orthorhombic NiZnAl (Pmmm, no. 47)
functional: HSE06
lowest optical phonon at the zone centre (negative if imaginary): 124.8 cm⁻¹

cubic Rh₇Ag (Fm3̄m, no. 225), under biaxial strain of +2.4% in the (001) plane, other dimensions fixed
functional: HSE06
calculated band gap: 0.00 eV

SrCuGa2Al (I-4m2)
functional: r²SCAN
field gradient Vzz (Sr): 1.66 ×10²¹ V/m²
field gradient's asymmetry (Sr): 0.00
quadrupole coupling size (Sr): 12.2 MHz
highest NQR line (Sr): 2.04 MHz
field gradient Vzz (Cu): -0.68 ×10²¹ V/m²
field gradient's asymmetry (Cu): 0.00

monoclinic Cs₄RuO₄ (C2/m, no. 12), (010)-oriented surface, d_slab = 9.9 Å
functional: GGA-PBEsol
net moment: 0.22 μB per atom

orthorhombic YFeGe₂ (Pnma, no. 62)
functional: r²SCAN
largest spin moment within a sphere: 2.53 μB
mean spin splitting in the top 1 eV of filled states: 0.067 eV
mean spin splitting in the bottom 1 eV of empty states: 0.056 eV
largest spin polarisation of a current: 17 %
best other order less best altermagnet: 38 meV per magnetic atom

orthorhombic BaZn₂Si₂O₇ (Cmcm, no. 63), point defect N_O, 8g (0.19, 0.97, 0.25)
functional: r2SCAN with HSE06 band edges
zero phonon line (electron capture at charge 0): 2.83 eV
relaxation energy (electron capture at charge 0): 1.30 eV
mean phonon energy (electron capture at charge 0): 68 meV
lower bound on the Huang Rhys factor (electron capture at charge 0): 19.1
classical barrier to nonradiative capture (electron capture at charge 0): 0.45 eV
emission peak if radiative (electron capture at charge 0): 1.53 eV

trigonal K₃Hg₂CdF₉ (P3̄m1, no. 164)
functional: r²SCAN
distance to the next valence band: 0.00 eV

monoclinic Pd₃Sn₄ (C2/m, no. 12)
functional: GGA-PBEsol
energy of formation: -0.50 eV per atom